First-principles data

compound & symmetry & system & functional & result \\
\hline
orthorhombic Sc2InIrO8 & Cmmm, #65 & - & DFT (r2SCAN) & real part ε1 of the complex permittivity for 633 nm light 2.3; optical dielectric constant (imaginary part, 633 nm) 9.8 \\
Na3Sn4Cl12 & Im-3 & - & r2SCAN+rVV10 & Sn 5s electron count per atom (filled states) 1.8; occupied Sn 5s band centre relative to EF -5.18 eV; Sn 5p electron count per atom (filled states) 1.4; Cl 3p electron count per atom (filled states) 5.5; occupied Cl 3p band centre relative to EF -3.18 eV \\
trigonal Hg2Zn2SeTe3 & P3m1, #156 & (11-20) surface, 4.4 Å slab & HSEsol & surface IP 6.0 eV \\
Tm2Au & Pnma & - & DFT (r2SCAN) & shear modulus 29.3 GPa; modulus of elasticity 77.7 GPa; Poisson's ratio 0.33; crystallographic density Dx 12 g/cc; incompressibility K 74.6 GPa; Ranganathan–Ostoja-Starzewski anisotropy index 0.67 \\